First-principles data

We ran r2SCAN on Ni<sub>17</sub>Y<sub>2</sub> [R-3m, No. 166] and found that its shortest Ni–Ni distance is 2.34 angstrom and its Y–Ni nearest-neighbor distance is 2.89 angstrom.